Calculated properties

We ran r2SCAN+rVV10 on CsNb3SBr7 (P2_1/c) and found that its mean Bader charge (Cs) is 0.85 e, its mean Bader charge (Nb) is 1.45 e, its mean Bader charge (S) is -1.09 e and its mean Bader charge (Br) is -0.59 e.
When SrAlSi2 (P-3m1) is calculated with r²SCAN, the mean Bader charge (Sr) is 1.35 e, the mean Bader charge (Al) is 1.86 e and the mean Bader charge (Si) is -1.61 e.
When La8Ir3Te4S (R-3m) is calculated with r2SCAN+rVV10, the mean Bader charge (La) is 1.55 e, the mean Bader charge (Ir) is -1.95 e, the mean Bader charge (Te) is -1.27 e and the mean Bader charge (S) is -1.43 e.
When La5Si3O (I4/mcm) is calculated with r²SCAN, the mean Bader charge (La) is 1.35 e, the mean Bader charge (Si) is -1.79 e and the mean Bader charge (O) is -1.39 e.
We ran r2SCAN+U on BaFe2Nb4O14 (P-1) and found that its mean Bader charge (Ba) is 1.70 e, its mean Bader charge (Fe) is 2.01 e, its mean Bader charge (Nb) is 2.73 e and its mean Bader charge (O) is -1.19 e.
We ran r2SCAN+U on K4LaNp3O12 (C2/m) and found that its mean Bader charge (K) is 0.86 e, its mean Bader charge (La) is 2.18 e, its mean Bader charge (Np) is 2.79 e and its mean Bader charge (O) is -1.16 e.
We ran r²SCAN on Mg2Pd3Si2 (R3m) and found that its mean Bader charge (Mg) is 1.62 e, its mean Bader charge (Pd) is -1.06 e and its mean Bader charge (Si) is -0.04 e.
We ran r²SCAN on WNiSi (Pnma) and found that its mean Bader charge (W) is 0.64 e, its mean Bader charge (Ni) is -0.57 e and its mean Bader charge (Si) is -0.07 e.
We ran r2SCAN+rVV10 on PuAuBi2 (P4/nmm) and found that its mean Bader charge (Pu) is 1.33 e, its mean Bader charge (Au) is -0.71 e and its mean Bader charge (Bi) is -0.31 e.
When HgInGaSe4 (I-4) is calculated with r2SCAN+rVV10, the mean Bader charge (Hg) is 0.40 e, the mean Bader charge (In) is 1.12 e, the mean Bader charge (Ga) is 1.06 e and the mean Bader charge (Se) is -0.65 e.
When CaMn2(PO4)2 (C2/c) is calculated with r2SCAN+U, the mean Bader charge (Ca) is 1.67 e, the mean Bader charge (Mn) is 1.58 e, the mean Bader charge (P) is 3.87 e and the mean Bader charge (O) is -1.57 e.
When Li4ZnSe3 (Cc) is calculated with r²SCAN, the mean Bader charge (Li) is 0.88 e, the mean Bader charge (Zn) is 0.78 e and the mean Bader charge (Se) is -1.44 e.
When Pu2Ru2CP2 (C2/m) is calculated with r²SCAN, the mean Bader charge (Pu) is 1.44 e, the mean Bader charge (Ru) is -0.05 e, the mean Bader charge (C) is -1.13 e and the mean Bader charge (P) is -0.82 e.
When orthorhombic Tl2Ba2CuO6 (Cmce) is calculated with r2SCAN+U, the mean Bader charge (Tl) is 1.40 e, the mean Bader charge (Ba) is 1.56 e, the mean Bader charge (Cu) is 1.10 e and the mean Bader charge (O) is -1.17 e.
When V12Co (R-3m) is calculated with r²SCAN, the mean Bader charge (V) is 0.13 e and the mean Bader charge (Co) is -1.51 e.
We ran r²SCAN on Ca5TaN4F2 (Amm2) and found that its mean Bader charge (Ca) is 1.45 e, its mean Bader charge (Ta) is 2.36 e and its mean Bader charge (N) is -1.86 e.
When RbTaOBr4 (C2) is calculated with r2SCAN+rVV10, the mean Bader charge (Rb) is 0.84 e, the mean Bader charge (Ta) is 2.60 e, the mean Bader charge (O) is -1.16 e and the mean Bader charge (Br) is -0.57 e.
We ran r2SCAN+rVV10 on C15H19IN2O2S (P-1) and found that its mean Bader charge (C) is 0.08 e, its mean Bader charge (H) is 0.10 e, its mean Bader charge (O) is -1.38 e, its mean Bader charge (N) is -1.38 e, its mean Bader charge (S) is 3.10 e and its mean Bader charge (I) is -0.70 e.
We ran r²SCAN on ScTiCu4ZnAl (P4/mmm) and found that its mean Bader charge (Sc) is 1.51 e, its mean Bader charge (Ti) is 1.35 e, its mean Bader charge (Cu) is -0.90 e, its mean Bader charge (Zn) is -0.07 e and its mean Bader charge (Al) is 0.82 e.
When Rb3Au2TlSb2 (Pm) is calculated with r2SCAN+rVV10, the mean Bader charge (Rb) is 0.75 e, the mean Bader charge (Au) is -0.68 e, the mean Bader charge (Tl) is 0.22 e and the mean Bader charge (Sb) is -0.55 e.
We ran r2SCAN+U on UP2O7 (P1) and found that its mean Bader charge (U) is 2.85 e, its mean Bader charge (P) is 3.91 e and its mean Bader charge (O) is -1.52 e.
When C26H18N4 (P-1) is calculated with r2SCAN+rVV10, the mean Bader charge (C) is 0.16 e, the mean Bader charge (H) is 0.07 e and the mean Bader charge (N) is -1.31 e.
When LaPd8Au4 (I4/mmm) is calculated with r²SCAN, the mean Bader charge (La) is 1.78 e, the mean Bader charge (Pd) is -0.10 e and the mean Bader charge (Au) is -0.25 e.
We ran r2SCAN+rVV10 on Ca5LaTe6 (C2/m) and found that its mean Bader charge (Ca) is 1.45 e, its mean Bader charge (La) is 1.65 e and its mean Bader charge (Te) is -1.48 e.